First-principles data

We ran r2SCAN+rVV10 on SrAg2(CO3)2 (P-3) and found that its m* of holes parallel to the (001) plane is 2.7 m₀ and its hole eff. mass (c direction) is 47 m₀.